Simulation summary

Formula & Symmetry & Functional & Remark & net magnetic moment μ [μ_B/atom] \\
\hline
CaCu$_2$H$_4$ & P4/mmm & r2SCAN & - & 0.0 \\
XeCl2 & P42/mnm & r²SCAN+D3 & - & 0.0 \\
Cu$_2$Pd$_3$F$_{10}$ & P2$_1$/c & r²SCANh & - & 0.1 \\
BaZr$_2$P$_3$ & P-3m1 & r2SCAN & - & 0.0 \\
MgCr$_4$VS$_8$ & P2/m & r2SCAN & - & 0.0 \\
CoZn & Fd-3m & r2SCAN & - & 0.0 \\
TlAuBr$_4$ & I4/mcm & r²SCAN+rVV10 & - & 0.0 \\
Li6Rh7Al16 & Fm-3m & r2SCAN & - & 0.0 \\
NaSrAlTeO$_6$ & I-4 & r2SCAN & - & 0.0 \\
BaCaSi & Pnma & LAK & - & 0.0 \\
V$_3$CAs & Pnma & LDA & - & 0.0 \\
ilmenite-type ZnGeO3 & R-3 & HSE06 & - & 0.0 \\
CeYPt4 & F-43m & r2SCAN & the magnetic order is undecided & 0.2 \\
ScRuSi & P-62m & r²SCAN+rVV10 & - & 0.0 \\
Fe3CdAlB3 & Pmmn & r2SCAN & the magnetic order is undecided & 0.6 \\
RbAgTe & P6$_3$/mmc & r²SCAN+rVV10 & - & 0.0 \\
CH2O2 & Pna21 & PBE & - & 0.0 \\
CaLaO(BO$_3$) & P-6m2 & r2SCAN & - & 0.0 \\
Na$_2$CoO$_3$ & Cmc2$_1$ & r²SCAN+U & - & 0.0 \\
HgZnBO3 & Cm & r²SCAN+rVV10 & - & 0.0 \\
Sr$_4$AlSi$_7$ & R3 & r2SCAN & - & 0.0 \\
LaNd$_3$Fe$_4$O$_{12}$ & Pm & r²SCAN+U & 4f moments left out & 0.0 \\
CuAsSe$_3$ & P-31m & r2SCAN & - & 0.0 \\
LiEuSb & P-6m2 & r2SCAN & - & 2.3 \\
PaCoAs$_2$ & P4/nmm & r2SCAN & the magnetic order is undecided & 0.2 \\
RbTlTe$_2$ & I4/mcm & PBE & - & 0.0 \\
ScB$_3$O$_6$ & R3 & r2SCAN & - & 0.0 \\
Cs$_2$HgI$_4$ & P2$_1$ & PBE & - & 0.0 \\
cubic YNaCs2H6 & No. 225 & r2SCAN & - & 0.0 \\
Ca$_2$Tl$_5$Bi & I4/mmm & r2SCAN & - & 0.0 \\
Sc6FeTe2 & P-62m & r2SCAN & - & 0.2 \\
PI$_3$ & P6$_3$ & optB86b-vdW & - & 0.0 \\